Computed values

1. Au3NbTe4 [P-43m, #215], Va_{Au}, in the growth that favours it most: r2SCAN+rVV10 with HSE06 band edges formation energy with the Fermi level at midgap 0.00 eV
2. RhPdZnAl [P4mm, #99], (110) face, 4.3 Å film: PBEsol+DMFT long-time d-shell moment in the paramagnet (maximum over sites) 0.013 μ_B, maximum instantaneous local moment of a d shell 1.048 μ_B, m*/m_band 1.045
3. calcium pyrotantalate [Fd-3m, #227], -0.5% uniaxial strain along [110]: PBEsol calculated minimum direct energy gap 2.346 eV
4. Cr3Mo2O12 [Cm, #8], start: r²SCAN+U: G0W0@r2SCAN+U conduction band edge spin splitting (G0W0 on r2SCAN+U) 0.23 eV, exchange splitting of the valence band maximum from G₀W₀ on top of r²SCAN+U 1.54 eV
5. potassium monouranate [I4/mmm, #139]: TASK (remark: doubtful) directional harmonic mean hole mass ⟨1/mh*⟩⁻¹ 3.949 m₀
6. maricite-type sodium nickel orthophosphate: r2SCAN+U and HSE06 εs 12.7
7. TaPtAl [F-43m, #216], -3.6% uniaxial strain along [110]: HSE06 calculated band gap Eg 0.67 eV
8. ordered Cd0.2Zn0.8Te [P3m1, #156]: r2SCAN+rVV10 and r2SCAN average energy of the polar longitudinal-optic modes 24 meV
9. Ag2TeO4 [C2/c]: r²SCAN NN Te–O separation 1.87 Å, NN Ag–O separation 2.15 Å
10. NH4B3O5 [C2/c, #15]: r²SCAN N root mean square displacement (1D RMSD) at 298 K 0.117 Å, H root mean square displacement (1D RMSD) at 298 K 0.186 Å, B root mean square displacement (1D RMSD) at 298 K 0.075 Å, O root mean square displacement (1D RMSD) at 298 K 0.086 Å
11. ZrHfSi [I4/mcm], random alloy: r²SCAN heat of formation -0.81 eV atom⁻¹
12. Ca6TiO8 [Fm-3m], holes: HSE06+SOC Seebeck coefficient S at T = 600 K and doping concentration 1e+18 cm⁻³ 811 μV/K, Seebeck coefficient S at T = 600 K and doping concentration 1e+19 cm⁻³ 613 μV/K, Seebeck coefficient S at T = 600 K and doping concentration 1e+20 cm⁻³ 416 μV/K, Seebeck coefficient S at T = 600 K and doping concentration 1e+21 cm⁻³ 225 μV/K
13. Sn3Ge4Si5 [Pm, #6], neutral Va_{Si} (site 5 of 5), 24-atom cell, from the pure elements: PBEsol formation energy E_f 1.29 eV
14. AgMg2InTe4 [I-42m, #121], Va_{Te}: r2SCAN+rVV10 with HSE06 band edges zero-phonon energy for hole capture at a centre of charge +1 1.12 eV, Franck-Condon shift dFC for capture of a hole by a center of charge +1 0.39 eV, ⟨ħω⟩ (h⁺ capture, initial q = +1) 13 meV, lower-bound estimate of the Huang–Rhys parameter S for hole trapping in charge state +1 31.5, classical activation energy for non-radiative capture of a hole by the defect with charge +1 0.33 eV, peak emission energy Eem for hole capture at charge +1 (if radiative) 0.73 eV
15. Mg2SnF6 [P-31m], at 300 K: r²SCAN lattice thermal conductivity (kL) 2.3 W/m-K, lattice thermal conductivity κ_pure of isotopically pure material 2.3 W/m-K, lattice thermal conductivity κL for 100 nm grains 2.2 W/m-K, lattice thermal diffusivity αL 0.89 mm²/s, heat capacity at constant volume (Cv) 2.62 MJ/(m³ K), Cv-weighted anharmonic phonon linewidth as % of frequency 5.6
16. glassy Si92N8 (density 2.439 g/cm³): r2SCAN+rVV10 (remark: a learned potential made the glass) P 1.8 GPa
17. Cd2P3Cl [C2/c]: HSE06 with spin-orbit coupling where it matters, at 300 K density of states effective mass of holes calculated with the HSE06 hybrid functional 0.86 m₀
18. MoCr2PtN [P4/mmm]: r²SCAN volume-specific absorption cross-section σ_abs/V of a small sphere in H₂O (400–700 nm) 13 μm²/μm³, volume-specific absorption cross-section σ_abs/V of a small sphere in H₂O (700–1350 nm) 4.3 μm²/μm³
19. LiLuNiPb [F-43m, #216], +1.5% biaxial strain in the (001) plane, other dimensions held: rev-vdW-DF2 (remark: doubtful: the gap is so narrow that the bands may be inverted) electron effective mass 0.64 m₀
20. BaSrFe2O6 [P4/mmm, #123], +4.5% shear strain between [001] and [100]: r²SCAN magnetic moment per atom 0.78 μB per atom
21. LaCoIrO6 [P312]: r2SCAN+U and HSE06 max. thickness-shear k² 1.2 %, largest effective e31 of a substrate-clamped film 0.57 C/m2, maximum energy harvesting figure of merit 2.0 GPa
22. CaY4BiSe4 [I4/m]: r2SCAN+rVV10 ρ_calc 6.01 g/cm3, energy above the lowest-energy combination of other phases 48 meV/atom, energy of cohesion 5.17 eV atom⁻¹, N(EF) 0.36 per eV per atom
23. Pb5ZnSe6 [C2/m, #12]: HSE06 ⟨d⟩ from the Zn site to its 6 NNs 2.785 Å
24. Mg3Ag4Sn2 [C2/m, #12]: r²SCAN N(EF) including spin-orbit coupling 0.25 per eV per atom
25. Ta2GaGe [R3m, #160]: rev-vdW-DF2 lowest optical phonon frequency at Γ (imaginary shown as negative) 41.43 cm-1
26. anti-Th3P4-type Pr4Bi3: r2SCAN+rVV10 Fermi-level density of states 0.84 per eV per atom
27. WPd6Pt2 [C2/m, #12]: r²SCAN reflectivity at 450 nm 69 %, reflectivity at 550 nm 69 %, reflectivity at 633 nm 69 %, reflectivity at 650 nm 69 %
28. tantalum(II) oxide [Pm-3m, #221]: PBEsol+SOC plasma frequency 5.3 eV, ⟨v_F²⟩^(1/2) 0.65 ×10⁶ m/s, logarithmic average phonon frequency ω_log 22 meV, Allen–Dynes root-mean-square phonon frequency ω2 30 meV, EPC constant λ × second moment of the phonon energy ⟨ω²⟩ 430 meV², phonon energy at 50% of the integrated e-ph coupling strength λ 18 meV
29. Hf3Ti2Ga3 [P63/mcm, #193]: r²SCAN Fermi-level density of states 0.55 per eV per atom
30. Zr4PdAg [I422]: HSE06 heat of formation -0.20 eV atom⁻¹
31. YNiB2 [Amm2], at 2 GPa: HISS lowest optical phonon frequency at Γ (imaginary shown as negative) 149.3 cm-1
32. thallium lead trichloride [Pnma, #62], on the lattice of TlPbBr3: LAK (remark: doubtful: a control may not isolate what it is meant to, or may not be quite as described) calculated minimum direct energy gap 3.665 eV